r2SCAN predicts that hexagonal Y2InC (P63/mmc, no. 194) has a λ at the reflectance dip of 400 nm and a R at the reflectance dip of 29 %.
r2SCAN + spin-orbit coupling predicts that trigonal ordered Mg0.125Cd0.875O (P3m1, no. 156) (remark: The undoped crystal's own electrons and holes change the coefficient by 10 μV/K or more up to 10¹⁹ per cm³ at 600 K and up to 10²⁰ at 900 K, and the second set's often at heavier doping and lower temperature too. Those values, of which some even have their sign reversed, hang on the gap, and on giving electrons and holes the same relaxation time. r2SCAN usually makes a gap too narrow. HSE06 gives these bands a gap of 1.45 eV) has an intrinsic Seebeck coefficient at room temperature of -715 uV/K, an intrinsic Seebeck coefficient at 600 K of -349 uV/K and an intrinsic Seebeck coefficient at 900 K of -236 uV/K.